First-principles data

## triclinic Ag2OF3 [P-1]
r2SCAN+rVV10 shifted to the HSE06 gap results
refractive index at long wavelengths: 2.48
electronic permittivity: 6.14
birefringence at long wavelengths: 1.230
birefringence at 589 nm: 4.197
onset of direct absorption at 1 per μm: 1.84 eV

## tetragonal LaRuGe [P4/nmm]
DFT-r2SCAN results
rms displacement along one axis at 0 K (La): 0.037 Å
rms displacement along one axis at 0 K (Ru): 0.036 Å
rms displacement along one axis at 0 K (Ge): 0.040 Å

## trigonal HgSiS [P3m1]
rev-vdW-DF2 results
volume: 23.5 Å³/atom

## cubic MgTiAg2 [Fm-3m]
DFT-r2SCAN results
formation energy: -0.02 eV/atom

## triclinic AgBr2Cl5 [P1]
r2SCAN+rVV10 results
hole mass (at 4° from c): 1.3 m_e
hole mass (at 9° from [1−10]): 2.0 m_e
hole mass (at 9° from [11−1]): 6.2 m_e

## amorphous SiO2–HfO2 dielectric stack incorporating a layer of Al–Ho–O with cation fractions of 75% Al and 25% Ho
DFT-r2SCAN results
remark: a learned potential made the glass
added thickness: 2.10 Å
energy per cation from its crystalline oxide: 0.302 eV

## tetragonal NiMn2N2 [I4/mmm]
DFT-r2SCAN results
field gradient Vzz (Ni): 1.98 ×10²¹ V/m²
field gradient's asymmetry (Ni): 0.77
quadrupole coupling size (Ni): 7.74 MHz
highest NQR line (Ni): 4.23 MHz
field gradient Vzz (Mn): 1.83 ×10²¹ V/m²
field gradient's asymmetry (Mn): 0.15

## hexagonal BaSi4O9 [P-6c2], K_{Ba} center
r2SCAN with HSE06 band edges results
remark: further charges may be stable
zero phonon line (electron capture at charge 0): 4.90 eV
relaxation energy (electron capture at charge 0): 1.34 eV
mean phonon energy (electron capture at charge 0): 90 meV
lower bound on the Huang Rhys factor (electron capture at charge 0): 14.8
classical barrier to nonradiative capture (electron capture at charge 0): 2.38 eV
emission peak if radiative (electron capture at charge 0): 3.57 eV

## monoclinic Tl2CeAg2Se4 [C2/m]
r2SCAN+rVV10 results
energy above hull: 0.0 meV/atom
cohesive energy: 3.77 eV/atom
density: 7.57 g/cm³
formation energy with spin-orbit coupling: -0.827 eV/atom

## monoclinic YCuAl2 [C2/m], neutral V_{Al} center, simulation box of 36 atoms
r2SCAN+rVV10 results
density of states within about 0.4 eV of the Fermi level: 0.497 states/eV per atom

## monoclinic RbLiSrCl4 [P2_1/m]
r2SCAN+rVV10 results
energy above hull: 38 meV/atom
cohesive energy: 3.87 eV/atom
density: 2.82 g/cm³

## CrRuRh6 [P4/mmm]
DFT-r2SCAN results
electrons per atom (filled shells, Cr 3d): 4.9
band centre from the Fermi level (filled shells, Cr 3d): -2.17 eV
electrons per atom (filled shells, Ru 4d): 7.1
band centre from the Fermi level (filled shells, Ru 4d): -3.12 eV
electrons per atom (filled shells, Rh 4d): 8.2
band centre from the Fermi level (filled shells, Rh 4d): -3.17 eV

## rutile MnF2
BEEF-vdW results
spin moment of Mn: 4.24 μB
experimental value: ordered moment = 5 μB (rutile, for Mn)

## ZrNi2Al [Fm-3m]
DFT-HSE06 results
computed band gap: 0.00 eV
experimental value: band gap = 0 eV (Heusler, a metal, no gap)

## Ir2AgAuSn8 [I4/mmm]
DFT-r2SCAN results
lowest optical phonon at the zone centre (negative if imaginary): 55.51 cm⁻¹

## hexagonal Nb3ZnC2 [P6_3/mmc]
DFT-r2SCAN results
electrons per atom (filled shells, Nb 4d): 4.1
band centre from the Fermi level (filled shells, Nb 4d): -3.39 eV
electrons per atom (filled shells, Zn 3d): 9.9
band centre from the Fermi level (filled shells, Zn 3d): -6.77 eV
electrons per atom (filled shells, C 2p): 3.2
band centre from the Fermi level (filled shells, C 2p): -4.65 eV